At the r2SCAN+DMFT at 600 K with a fixed double counting level, Fe2RhPd (space group I4/mmm) (double counting: fixed, bands: r2scan, kelvin: 600) shows a magnetic ions' share of the states at the poorer edge of the gap by DMFT, taken as 0 if there is no gap or a wide band sets it of 0.00 % and a mean lasting moment of the Fe atoms by DMFT of 2.79 μB. According to r2SCAN+DMFT at 600 K with a fixed double counting, Mn3MoC (space group P4/mmm) (double counting: fixed, bands: r2scan, kelvin: 600) has a magnetic ions' share of the states at the poorer edge of the gap by DMFT, taken as 0 if there is no gap or a wide band sets it of 0.00 %. According to r2SCAN+DMFT at 600 K with a fixed double counting, Mn2Co4SiAs (space group P4/mmm) (double counting: fixed, kelvin: 600) has a magnetic ions' share of the states at the poorer edge of the gap by DMFT, taken as 0 if there is no gap or a wide band sets it of 0.00 %. At the PBEsol+DMFT at 600 K with a fixed double counting level, Cu3Ba2O5 (space group Cmmm) (double counting: fixed, bands: pbesol, kelvin: 600) shows a magnetic ions' share of the states at the poorer edge of the gap by DMFT, taken as 0 if there is no gap or a wide band sets it of 0.00 %. According to PBEsol+DMFT at 600 K, Tc3TiO12 (space group Im-3m) has a magnetic ions' share of the states at the poorer edge of the gap by DMFT, taken as 0 if there is no gap or a wide band sets it of 0.00 %. At the r2SCAN+DMFT at 600 K level, Ba4Ir2O9 (space group P-3m1) shows a magnetic ions' share of the states at the poorer edge of the gap by DMFT, taken as 0 if there is no gap or a wide band sets it of 0.00 %. At the PBEsol+DMFT at 600 K with a fixed double counting level, Ta2CrS2 (space group I4/mmm) (double counting: fixed, bands: pbesol, kelvin: 600) shows a magnetic ions' share of the states at the poorer edge of the gap by DMFT, taken as 0 if there is no gap or a wide band sets it of 0.00 %. According to r2SCAN+DMFT at 600 K with a fixed double counting, CoNi2Cu2 (space group R-3m) (double counting: fixed, bands: r2scan, kelvin: 600) has a magnetic ions' share of the states at the poorer edge of the gap by DMFT, taken as 0 if there is no gap or a wide band sets it of 0.00 %. According to r2SCAN+DMFT at 600 K, Ti5ScN6 (space group C2/m) has a magnetic ions' share of the states at the poorer edge of the gap by DMFT, taken as 0 if there is no gap or a wide band sets it of 0.00 %. At the r2SCAN+DMFT at 600 K with a fixed double counting level, Pd5CoVMg (space group P4/mmm) (double counting: fixed, bands: r2scan, kelvin: 600) shows a magnetic ions' share of the states at the poorer edge of the gap by DMFT, taken as 0 if there is no gap or a wide band sets it of 0.00 %. According to PBEsol+DMFT at 600 K with U = 4.1 eV, Mo2MgO4 (space group Fd-3m) (u: 4.1, double counting: following, bands: pbesol, kelvin: 600) has a magnetic ions' share of the states at the poorer edge of the gap by DMFT, taken as 0 if there is no gap or a wide band sets it of 85 %. At the r2SCAN+DMFT at 600 K with a fixed double counting level, Mo2MnIr9 (space group R-3m) (double counting: fixed, bands: r2scan, kelvin: 600) shows a magnetic ions' share of the states at the poorer edge of the gap by DMFT, taken as 0 if there is no gap or a wide band sets it of 0.00 %. According to r2SCAN+DMFT at 600 K with a fixed double counting, NiFeGe (space group Cmcm) (double counting: fixed, bands: r2scan, kelvin: 600) has a magnetic ions' share of the states at the poorer edge of the gap by DMFT, taken as 0 if there is no gap or a wide band sets it of 0.00 %. According to PBEsol+DMFT at 600 K with a fixed double counting, MnHfSi (space group Pnma) has a magnetic ions' share of the states at the poorer edge of the gap by DMFT, taken as 0 if there is no gap or a wide band sets it of 0.00 %. According to r2SCAN+DMFT at 600 K, orthorhombic MoCaO3 (double counting: following, kelvin: 600) has a magnetic ions' share of the states at the poorer edge of the gap by DMFT, taken as 0 if there is no gap or a wide band sets it of 0.00 %. According to PBEsol+DMFT at 600 K with a fixed double counting, CoFeGe2 (space group P2_1) (double counting: fixed, bands: pbesol, kelvin: 600) has a magnetic ions' share of the states at the poorer edge of the gap by DMFT, taken as 0 if there is no gap or a wide band sets it of 0.00 % and a mean lasting moment of the Fe atoms by DMFT of 0.77 μB. At the PBEsol+DMFT at 600 K with a fixed double counting level, Co3Fe2 (space group I4/mmm) shows a magnetic ions' share of the states at the poorer edge of the gap by DMFT, taken as 0 if there is no gap or a wide band sets it of 0.00 %. At the r2SCAN+DMFT at 600 K with a fixed double counting level, GaFe4Mn (space group P-1) shows a magnetic ions' share of the states at the poorer edge of the gap by DMFT, taken as 0 if there is no gap or a wide band sets it of 0.00 % and a mean lasting moment of the Mn atoms by DMFT of 2.62 μB. At the PBEsol+DMFT at 600 K with a fixed double counting level, Nb2Te3 (space group C2/m) shows a magnetic ions' share of the states at the poorer edge of the gap by DMFT, taken as 0 if there is no gap or a wide band sets it of 0.00 %. According to PBEsol+DMFT at 600 K with a fixed double counting, CoLiAs (space group P4/nmm) (double counting: fixed, kelvin: 600) has a magnetic ions' share of the states at the poorer edge of the gap by DMFT, taken as 0 if there is no gap or a wide band sets it of 0.00 %. At the r2SCAN+DMFT at 600 K with a fixed double counting level, Tl4Pd11NiH3 (space group P4/mmm) (double counting: fixed, bands: r2scan, kelvin: 600) shows a magnetic ions' share of the states at the poorer edge of the gap by DMFT, taken as 0 if there is no gap or a wide band sets it of 0.00 %. At the r2SCAN+DMFT at 600 K with a fixed double counting level, Mg2Co5B4 (space group Fmmm) shows a magnetic ions' share of the states at the poorer edge of the gap by DMFT, taken as 0 if there is no gap or a wide band sets it of 0.00 %. At the r2SCAN+DMFT at 600 K with a fixed double counting level, AlCo2Fe6 (space group R-3) (double counting: fixed, bands: r2scan, kelvin: 600) shows a magnetic ions' share of the states at the poorer edge of the gap by DMFT, taken as 0 if there is no gap or a wide band sets it of 0.00 % and a mean lasting moment of the Fe atoms by DMFT of 1.80 μB. According to PBEsol+DMFT at 600 K with a fixed double counting, BiTiLa (space group P4/nmm) (double counting: fixed, bands: pbesol, kelvin: 600) has a magnetic ions' share of the states at the poorer edge of the gap by DMFT, taken as 0 if there is no gap or a wide band sets it of 0.00 %. According to PBEsol+DMFT at 600 K with a fixed double counting, Pd12La2Si7 (space group P-3) has a magnetic ions' share of the states at the poorer edge of the gap by DMFT, taken as 0 if there is no gap or a wide band sets it of 0.00 %. At the r2SCAN+DMFT at 600 K level, Ta3ZrN6 (space group P2_1/m) shows a magnetic ions' share of the states at the poorer edge of the gap by DMFT, taken as 0 if there is no gap or a wide band sets it of 0.00 %. According to PBEsol+DMFT at 600 K with a fixed double counting, Al5Mn24 (space group I-43m) has a magnetic ions' share of the states at the poorer edge of the gap by DMFT, taken as 0 if there is no gap or a wide band sets it of 0.00 %. According to PBEsol+DMFT at 600 K with a fixed double counting, Pd9Co3Ti3Sc (space group P-3m1) (double counting: fixed, bands: pbesol, kelvin: 600) has a magnetic ions' share of the states at the poorer edge of the gap by DMFT, taken as 0 if there is no gap or a wide band sets it of 0.00 %. At the r2SCAN+DMFT at 600 K with a fixed double counting level, Cu4Pd5Ni3 (space group P4/mmm) (double counting: fixed, bands: r2scan, kelvin: 600) shows a magnetic ions' share of the states at the poorer edge of the gap by DMFT, taken as 0 if there is no gap or a wide band sets it of 0.00 %. At the r2SCAN+DMFT at 600 K with a fixed double counting level, Ga2Ti5C3 (space group R-3m) shows a magnetic ions' share of the states at the poorer edge of the gap by DMFT, taken as 0 if there is no gap or a wide band sets it of 0.00 %. According to r2SCAN+DMFT at 600 K with a fixed double counting, CrTiAs (space group P-62m) (double counting: fixed, bands: r2scan, kelvin: 600) has a magnetic ions' share of the states at the poorer edge of the gap by DMFT, taken as 0 if there is no gap or a wide band sets it of 0.00 %. According to r2SCAN+DMFT at 600 K, V4SrO10 (space group P-1) has a magnetic ions' share of the states at the poorer edge of the gap by DMFT, taken as 0 if there is no gap or a wide band sets it of 44 %.